Calculated properties

Calculations on KBaP7 (space group P21/m) with r²SCAN+rVV10 yield a unit-cell volume of 534.8 Å³ and a number of atoms in the cell of 18.
With r2SCAN meta-GGA, we obtain for RhAl3 (space group P6_3/mmc) a cell volume V (8 atoms) of 121.4 Å³.
With PET-MAD-S 1.6 (machine-learned potential), we obtain for AgYPo2 (space group Imma) a volume of the unit cell of 1006 Å³ and a number of formula units Z of 8.
Calculations on AgBiTe2 (space group P4/mmm) with r2SCAN meta-GGA yield a unit-cell volume (Z = 1) of 119.5 Å³.
Calculations on CdInBr3 (space group Pnma) with r²SCAN+rVV10 yield a cell volume of 600.8 Å³, a number of atoms in the cell of 20 and a volume per atom of 30.04 Å³.
Calculations on Sn2TeS (space group Pmn2_1) with HSE06 hybrid DFT yield a unit cell volume of 235.4 Å³ and a number of formula units Z of 2.
Calculations on MnGaSi (space group P4/nmm) with r2SCAN meta-GGA yield a unit cell volume of 72.42 Å³ and a number of formula units Z of 2.
Calculations on VFeCoBe (space group F-43m) with r2SCAN meta-GGA yield a unit cell volume of 160.6 Å³ and a number of formula units Z of 4.
With r2SCAN meta-GGA, we obtain for TaIrCu4 (space group F-43m) a volume of the unit cell of 301.3 Å³ and a number of atoms in the cell of 24.
Calculations on MgCoAs2O7 (space group P1) with r²SCAN+U yield a volume of the conventional unit cell of 131.1 Å³, a number of formula units Z of 1 and a volume per atom of 11.92 Å³.
Calculations on Fe6BC (space group Pmc2_1) with r2SCAN meta-GGA yield a unit cell volume (Z = 2) of 155.7 Å³.
Calculations on LiBaAl3N4 (space group P42/m) with HSEsol yield a volume of the unit cell (Z = 4) of 424.1 Å³ and a volume per atom of 11.78 Å³.
With vdW-DF3-opt1, we obtain for seleninyl difluoride (SeOF2) (space group P2_1/m) a conventional cell volume of 122.4 Å³, a number of atoms in the cell of 8 and a volume per atom of 15.29 Å³.
Calculations on ReCoNi2 (space group Cmcm) with r2SCAN meta-GGA yield a unit cell volume (Z = 4) of 183.0 Å³.
Calculations on NbTiS4 (space group P-6m2) with DFT-LDA yield a unit cell volume (Z = 1) of 107.2 Å³ and a volume per atom of 17.87 Å³.
With r2SCAN meta-GGA, we obtain for Dy2Tl5In (space group P4/mmm) a unit cell volume of 207.8 Å³ and a number of formula units Z of 1.